Calculated properties

| crystal | space group | functional | result |
|---|---|---|---|
| La3Ni2Zn4 | C2/m | r²SCAN | first-neighbor distance r(Ni–Zn) 2.51 Å; first-neighbor distance r(La–Zn) 3.05 Å; first-neighbor distance r(La–Ni) 3.06 Å |
| ordered BaPt2In0.5Ga1.5 | P-4m2 | r²SCAN | average Bader volume of Ba 24.2 Å3; average Bader volume of Pt 26.0 Å3; average Bader volume of In 19.1 Å3; average Bader volume of Ga 15.5 Å3 |
| CsK2WF6 | P21/c | r2SCAN+U | computed bandgap 2.9 eV |
| ordered Mg0.5Zn0.5Sr | Fm-3m | GGA-PBEsol | lowest zone-centre optic mode frequency (negative when imaginary) 63.69 cm-1; electron-phonon coupling constant λ 0.374; 300 K electron mean free path 5.838 nm |
| Y2Co(SO4)2(TeO3)2 | P-1 | HSE | highest Co on-site moment magnitude within atom-centered spheres 2.63 Bohr magnetons |
| GeVF5 | C2/c | r2SCAN+U | ΔE_hull 35 meV atom⁻¹; density 3.68 g/cm3 |
| PdTe2Se4 | Cmmm | r2SCAN+rVV10 | L* value 89; color coordinate a* 1; CIE 1976 b* coordinate 2; C*ab 3 |
| ordered LaPd2Sn0.5Ge1.5 | P-4m2 | r²SCAN | La 5d electron count per atom (filled states) 2.0; La 5d-band center vs. EF (occupied states) -2.41 eV; La 4f electron count per atom (filled states) 0.2; La 4f-band center vs. EF (occupied states) -1.96 eV; Pd 4d electron count per atom (filled states) 9.2; Pd 4d-band center vs. EF (occupied states) -3.53 eV |
| Tc2MnGe | Fm-3m | r²SCAN | density 9.96 g/cm3; formation energy with respect to competing phases -90 meV atom⁻¹; cohesive energy Ec 5.11 eV per atom; DOS at the Fermi level 0.53 per eV per atom |
| K2MgB4N4H20 | I41/a | r²SCAN | electron effective mass for density of states calculations 1.1 m_e; effective density of states in the conduction band at 300 K 2.8e+19 cm^-3; energy separation to the next conduction band 0.95 eV; hole effective mass 6.6 m_e; hole DOS mass mdh 11 m_e; VB effective density of states at 300 K 9.7e+20 cm^-3 |
| ScSiO3 | Fd-3m | r²SCAN | computed bandgap 0.0 eV |
| Sc2Ni6P5 | I4/mmm | r²SCAN | Sc 3d electron count per atom (filled states) 2.0; Sc 3d-band center vs. EF (occupied states) -2.96 eV; Ni 3d electron count per atom (filled states) 8.9; Ni 3d-band center vs. EF (occupied states) -2.65 eV; P 3p electron count per atom (filled states) 3.8; P 3p-band center vs. EF (occupied states) -5.70 eV |